Formula, Symmetry, Case, expt., Functional, Remark, Result
P63/mmc AuSn(10-11) on a P-3m1 PtS2(0001) substrate, -, -, -, r²SCAN+rVV10, -, d_min (film–substrate) 2.42 Å; potential step due to the interface dipole -0.57 eV
ScNaS2, "R-3m, No. 166", -, -, r²SCAN+rVV10, -, ΔHf -2.03 eV per atom
TiMoAs, P-62m, -, -, r2SCAN, -, real part of the relative permittivity at 633 nm 7.8; imaginary part of the dielectric constant at a wavelength of 633 nm 37
perovskite potassium copper fluoride, "I4/mcm, No. 140", -, -, r²SCAN+U, -, ΔHf -2.42 eV per atom
K2DyBiS4, P2/m, -, -, r²SCAN+rVV10, -, cell volume per atom 26.1 A^3/atom
Zn2NaCsP2, "P4mm, No. 99", -, -, PET-OMat-S (machine-learned potential), -, G_VRH 13.42 GPa; Young's modulus (Voigt–Reuss–Hill average) 34.64 GPa; stiffness matrix element C11 72.31 GPa; stiffness matrix element C12 16.88 GPa; stiffness matrix element C13 11.98 GPa; stiffness matrix element C33 36.33 GPa
Rh2Ni3Co, "C2/m, No. 12", -, -, r2SCAN, -, ΔHf 0.04 eV per atom
sillimanite (Al2SiO5), -, -, "formation enthalpy -623.7 kcal/mol (sillimanite, 298 K)", r2SCAN, -, ΔHf -3.20 eV per atom
GaTi2N, "R-3m, No. 166", -, -, rev-vdW-DF2, -, computed bandgap 0.00 eV
Pd2SmGe2, "I4/mmm, No. 139", -, -, r2SCAN, -, rms atomic displacement of samarium per Cartesian direction at 0 K 0.036 Å; rms atomic displacement of palladium per Cartesian direction at 0 K 0.041 Å; rms atomic displacement of germanium per Cartesian direction at 0 K 0.042 Å
Pd9CrTi2, "P4/mmm, No. 123", -, -, r2SCAN, -, magnetic moment 0.00 Bohr magnetons per atom
Ba4AsS2Br, "P2/m, No. 10", -, -, r²SCAN+rVV10, -, "n(S 3p) per atom summed over filled states 5.5; sulfur 3p band centre (filled states only, valence band top at zero) -2.70 eV; n(Br 4p) per atom summed over filled states 5.8; bromine 4p band centre (filled states only, valence band top at zero) -5.11 eV"
"I4/mcm CuAl2(110) on a P63/mmc LaSeF(10-10) substrate, coincidence cell 2", -, -, -, r²SCAN+rVV10, this method failed a lab check: work of separation, interface separation energy 0.665 J/m²
Sn2Ti2TaSe10, "C2/m, No. 12", "ultrathin sheet, 1L", -, rVV10, -, energy of cleavage 0.42 J/m²
NiPd3, P4/mmm, -, -, r2SCAN, -, Ni magnetic moment 1.12 Bohr magnetons
I-42d MgGeP2(110) deposited on I-42d AgGaSe2(110), -, -, -, r²SCAN+rVV10 with dielectric-dependent hybrid r²SCAN band edges, not checked against measurements, valence band discontinuity ΔEv (positive if higher in MgGeP2) -0.13 eV; conduction band discontinuity ΔEc (positive if higher in MgGeP2) 0.53 eV